First-principles data

HfAl5 (Cmmm), +2% uniaxial strain along [001] by r2SCAN meta-GGA -> longest Hf bond length in the first coordination shell 2.934 Å, mean ε$_{trans}$ -0.701 %
Hf3ZrTi2Au3Cu3 (Cmm2), -1.2% uniaxial strain along [001] by r2SCAN meta-GGA -> longest Hf bond length in the first coordination shell 3.378 Å, mean ε$_{trans}$ 0.456 %